Calculations on In₂CoTeO₈ in Cmmm with r2SCAN+U (remark: without LO-TO splitting) yield a top zone-centre optical mode of 786 cm-1.
With r2SCAN, we obtain for WTa in P2₁/m an interband imaginary permittivity ε″ at 3 eV of 18 and an interband imaginary permittivity ε″ at 5 eV of 16.
With HSE06, we obtain for TiPbO₄ in Cmmm a calculated Eg of 2.45 eV.
Calculations on Y₂SiTe in I4₁/amd with r2SCAN+rVV10 yield a cell volume per atom of 27.2 Å3/atom.
With r2SCAN, we obtain for SnSr₆O₈ in Fm3̄m a K/μ of 1.67, a longitudinal wave velocity of 5.81 km s⁻¹, a vt of 3.35 km s⁻¹, a vm of 3.72 km s⁻¹, a characteristic Debye temperature Θ of 428 K and an amorphous limit of the lattice thermal conductivity of 1.0 W/(m·K).
Calculations on Ti₆CN₅ in P6̄m2 with PBEsol yield a Voigt–Reuss–Hill shear modulus of 98.37 GPa, a polycrystalline Young's modulus (Hill) of 262.8 GPa, a C11 of 497.8 GPa, a C12 of 159.6 GPa, a C13 of 90.94 GPa and a C33 of 734.0 GPa.
With r2SCAN shifted to the HSE06 gap, we obtain for PbBaSi₂O₆ in Cmcm a zero-frequency electronic refractive index of 1.77, an ε∞ of 3.13, a refractive index n (λ = 589 nm) of 1.80, a static electronic birefringence of 0.029, an optical anisotropy Δn (589 nm) of 0.031 and an Abbe number (νd) of 41.
Calculations on LiTlBe2Cl6 in C2/c with r2SCAN+rVV10 yield an average net Bader charge per Li atom of 0.91 e, an average net Bader charge per Tl atom of 0.79 e, an average net Bader charge per Be atom of 1.72 e and an average net Bader charge per Cl atom of -0.86 e.
With r2SCAN + spin-orbit coupling, we obtain for SrCa2Bi2 in P-3m1 a VB spin splitting of 0.00 meV, a spin-splitting coefficient αVB of 0.00 eV Å, an energy separation of the spin-split conduction bands of 0.00 meV and a CB spin-splitting coefficient α of 0.00 eV Å.
With r2SCAN, we obtain for FeMnB in Pnma a ρλ along the worst axis of 16.0 ×10⁻¹⁶ Ω m² and a transport spin polarization of 34 %.
With HSE06, we obtain for BeSiAsP(110) in I2₁2₁2₁ (BeSiAs₂ termination above BeSiP₂, from the bulk band edges) a surface IP of 5.75 eV.
Calculations on ZrLaP₂ in R3̄m with r2SCAN yield an interband imaginary permittivity ε″ at 0.5 eV of 13, an interband imaginary permittivity ε″ at 0.75 eV of 8.5, an interband imaginary permittivity ε″ at 1 eV of 7.2, an interband imaginary permittivity ε″ at 1.25 eV of 5.8, an interband imaginary permittivity ε″ at 1.5 eV of 5.1 and an interband imaginary permittivity ε″ at 2 eV of 7.8.
Calculations on P-3m1 SnSe2(0001) on P-3m1 ThCu2P2(0001) with r2SCAN+rVV10 yield a work of separation of 0.929 J/m², a minimum distance across the interface d_min of 2.42 angstrom and an interface dipole potential of 0.814 eV.
Calculations on TiLiKO₃ in Cmcm with r2SCAN yield an energy above the convex hull of 2 meV/atom, a cohesive energy (E_coh) of 5.37 eV/atom and a calculated density of 3.14 g cm⁻³.
Calculations on non-crystalline Si₀.₆₉Mg₀.₃₁O₀.₆₇₆N₀.₆₇₆ with r2SCAN+rVV10 (remark: a learned potential made the glass) yield an optical relative permittivity ε_opt of 3.20 and a total static dielectric constant of 8.07.
With LC-ωPBE, we obtain for GaGd₄SbS₉ in Aea2 (on the r2SCAN structure) a calculated Eg (direct) of 7.96 eV. In the lab, GaGd4SbS9 (Aea2) shows a band gap of 2.41 eV (orthorhombic).